Calculated properties

Q: What does DFT-r2SCAN give for Cu5Au6Ga (Immm)?
A: The lightness (L*) is 86, the CIE 1976 a* coordinate is 5, the CIE b* is 17 and the CIELAB chroma is 17.

Q: What does DFT-r2SCAN give for Y$_2$In$_2$Al (P4/mbm, No. 127)?
A: The lightness (L*) is 78, the CIE 1976 a* coordinate is -1, the CIE b* is 2 and the CIELAB chroma is 2.

Q: What does DFT-r2SCAN give for CaAcMg$_2$ (Fm$\bar{3}$m, No. 225)?
A: The lightness (L*) is 80, the CIE 1976 a* coordinate is 3, the CIE b* is -2 and the CIELAB chroma is 4.

Q: What does DFT-r2SCAN give for La$_2$Ir$_3$ZnSb$_4$ (P$\bar{4}$m2, No. 115)?
A: The lightness (L*) is 71, the CIE 1976 a* coordinate is 4, the CIE b* is -2 and the CIELAB chroma is 4.

Q: What does DFT-r2SCAN give for CoNiZn$_2$ (I4/mmm, No. 139)?
A: The lightness (L*) is 81, the CIE 1976 a* coordinate is -1, the CIE b* is 14 and the CIELAB chroma is 14.

Task: estimate the DFT-r2SCAN result for Ca$_2$YAg$_2$ (P4/mbm, No. 127).
Answer: lightness (L*) 84, CIE 1976 a* coordinate 2, CIE b* 0.00 and CIELAB chroma 2

Task: estimate the DFT-r2SCAN result for V$_2$Ga$_5$ (P4/mbm, No. 127).
Answer: lightness (L*) 80, CIE 1976 a* coordinate 0.00, CIE b* 4 and CIELAB chroma 4

Task: estimate the DFT-r2SCAN result for Ba$_2$MgCu$_3$As$_4$ (P$\bar{4}$m2, No. 115).
Answer: lightness (L*) 65, CIE 1976 a* coordinate -2, CIE b* -5 and CIELAB chroma 5

Q: What does DFT-r2SCAN give for Mg$_4$Au$_5$Ge (P4/mmm, No. 123)?
A: The lightness (L*) is 92, the CIE 1976 a* coordinate is 0.00, the CIE b* is 0.00 and the CIELAB chroma is 0.00.

Q: What does DFT-r2SCAN give for LaRhPd$_2$Al$_4$ (R$\bar{3}$m, No. 166)?
A: The lightness (L*) is 76, the CIE 1976 a* coordinate is -1, the CIE b* is 9 and the CIELAB chroma is 9.

Task: estimate the DFT-r2SCAN result for Ca$_3$Cu$_4$ (Cmcm, No. 63).
Answer: lightness (L*) 86, CIE 1976 a* coordinate -1, CIE b* 11 and CIELAB chroma 11

Q: What does r2SCAN+rVV10 give for EuCd$_2$As$_2$ (P$\bar{3}$m1, No. 164)?
A: The lightness (L*) is 67, the CIE 1976 a* coordinate is -1, the CIE b* is -7 and the CIELAB chroma is 7.

Q: What does DFT-r2SCAN give for Cu5Au6Si (Immm)?
A: The lightness (L*) is 84, the CIE 1976 a* coordinate is 5, the CIE b* is 13 and the CIELAB chroma is 13.

Task: estimate the DFT-r2SCAN result for YAgHgCd (F$\bar{4}$3m, No. 216).
Answer: lightness (L*) 81, CIE 1976 a* coordinate 8, CIE b* 8 and CIELAB chroma 12

Task: estimate the DFT-r2SCAN result for LaOs2Si2 (I4/mmm).
Answer: lightness (L*) 68, CIE 1976 a* coordinate -4, CIE b* -1 and CIELAB chroma 4

Task: estimate the DFT-r2SCAN result for GdPd$_3$ (Pm$\bar{3}$m, No. 221).
Answer: lightness (L*) 74, CIE 1976 a* coordinate -1, CIE b* -10 and CIELAB chroma 10